Simulation summary

We ran DFT-r2SCAN on VPt$_{2}$Pd$_{6}$ (space group Fmmm) and found that its unit cell volume is 529.2 Å³ and its number of atoms in the cell is 36.
When Lu$_{3}$Sc$_{3}$P$_{2}$As$_{3}$Sb (space group Cm) is calculated with DFT-HSE06, the unit cell volume is 528.4 Å³ and the number of atoms in the cell is 24.
When SmAlO3 (space group Pnma) is calculated with vdW-DF-cx, the unit cell volume is 209.2 Å³, the number of atoms in the cell is 20 and the volume per atom is 10.46 Å³.
When PbTi$_{2}$SnO$_{6}$ (space group Amm2) is calculated with DFT (LDA) (remark: doubtful: it relaxed to a cell whose proportions differ from the given one's by over 8%), the conventional cell volume (Z = 2) is 246.2 Å³.